First-principles data

Task: estimate the GGA-PBEsol result for a (001) slab of lithium lanthanum germanide (LiLaGe2) (space group Pnma) (5.4 Å thick film).
Answer: surface ionisation energy 3.38 eV

Task: estimate the HSE06 hybrid DFT result for a (010) slab of In5P2As2Sb (space group Cm) (6.5 Å thick film).
Answer: surface ionisation energy 5.33 eV

Task: estimate the r2SCAN meta-GGA result for the (100) surface of W3TeS5 (space group Pnma).
Answer: surface ionisation energy 5.36 eV

Q: What does r2SCAN meta-GGA give for a (11-20) slab of calcium magnesium phosphide (CaMg5P4) (space group P-3m1) (6.3 Å thick film)?
A: The surface ionisation energy is 4.70 eV.

Task: estimate the r²SCAN+U result for a (010) slab of MnV2O6 (manganese metavanadate) (space group C2/c) (terminated by 2 O, with MnV2 beneath, from the bulk band edges).
Answer: surface ionisation energy 7.39 eV

Task: estimate the r2SCAN meta-GGA result for a (001) slab of yttrium copper hafnium sulfide (YCuHfS4) (space group Imma) (Cu-terminated, with 2 S beneath, from the bulk band edges).
Answer: surface ionisation energy 5.10 eV

Task: estimate the HSE06 hybrid DFT result for a (112) slab of silver magnesium tin selenide (Ag2MgSnSe4) (space group I-4) (terminated by Se (out of 4 Se), with Ag2MgSn beneath, from the bulk band edges).
Answer: surface ionisation energy 7.01 eV

Q: What does HSE06 hybrid DFT give for a (100) slab of C8H10Cl2MnN4O2 (space group C2/c) (H-terminated, with C beneath, from the bulk band edges)?
A: The surface ionisation energy is 5.41 eV.

Q: What does r2SCAN meta-GGA give for the (201) surface of Cu2CdSiSe2S2 (space group C2) (ending in Cu over Se, from the bulk band edges)?
A: The surface ionisation energy is 5.16 eV.

Task: estimate the r2SCAN meta-GGA result for the (110) surface of spinel MgIn2O4 (space group Fd-3m) (ending in half a plane of InO2 over MgInO2, from the bulk band edges).
Answer: surface ionisation energy 6.97 eV

Q: What does r2SCAN meta-GGA give for the (110) surface of Hg3BeS4 (space group I-42m) (ending in S over 2 Hg, from the bulk band edges)?
A: The surface ionisation energy is 6.08 eV.

Q: What does HSE06 hybrid DFT give for a (11-1) slab of barium lanthanum bismuth oxide (Ba2LaBiO6) (space group C2/m) (O-terminated, with LaBiO2 beneath, from the bulk band edges)?
A: The surface ionisation energy is 5.73 eV.

Q: What does HSE06 hybrid DFT give for a (10-11) slab of strontium chromium molybdenum oxide (Sr3Cr2MoO9) (space group P-3m1) (CrO2-terminated, with SrO and MoO2 beneath, from the bulk band edges)?
A: The surface ionisation energy is 5.62 eV.

Q: What does r2SCAN meta-GGA give for a (111) slab of GaTaO4 (gallium tantalate) (space group C2/m) (O-terminated, with TaO and Ga beneath, from the bulk band edges)?
A: The surface ionisation energy is 7.56 eV.

Q: What does HSE06 hybrid DFT give for the (11-20) surface of SrCaNCl (space group R3m) (7.5 Å film)?
A: The surface ionisation energy is 3.06 eV.

Task: estimate the r2SCAN meta-GGA result for the (110) surface of Ce3Si2S8Br (space group C2/c) (ending in half a plane of Br over Ce, from the bulk band edges).
Answer: surface ionisation energy 5.32 eV

Q: What does HSE06 hybrid DFT give for a (010) slab of rhodium tin sulfide (RhSnS) (space group P2_1/c) (SnS-terminated, with Rh beneath, from the bulk band edges)?
A: The surface ionisation energy is 5.09 eV.

Task: estimate the r2SCAN meta-GGA result for a (110) slab of BiLaO2Te (space group Cmcm).
Answer: surface ionisation energy 4.75 eV

Task: estimate the HSE06 hybrid DFT result for the (10-11) surface of BiCr3(BO3)4 (space group R32) (ending in O over O and B, from the bulk band edges).
Answer: surface ionisation energy 7.19 eV

Task: estimate the r²SCAN+rVV10 result for a (001) slab of sodium phosphide (NaP15) (space group P-1) (P-terminated, with 2 P, 2 P, P and P beneath, from the bulk band edges).
Answer: surface ionisation energy 5.63 eV

Q: What does HSE06 hybrid DFT give for a (100) slab of CuSrSF (space group P4/nmm) (17.5 Å thick film)?
A: The surface ionisation energy is 4.36 eV.

Task: estimate the HSE06 hybrid DFT result for the (10-1) surface of Cs3AlTe3 (space group P21/c) (ending in Te over Cs, Cs, Cs and Al, from the bulk band edges).
Answer: surface ionisation energy 4.14 eV

Task: estimate the r²SCAN+rVV10 result for a (11-20) slab of CuPt-ordered In0.5Ga0.5As (InGaAs2-terminated, with InGaAs2 beneath, from the bulk band edges).
Answer: surface ionisation energy 4.95 eV

Task: estimate the r2SCAN meta-GGA result for a (01-12) slab of strontium tin oxide (Sr9Sn3O2) (space group P-3m1).
Answer: surface ionisation energy 1.97 eV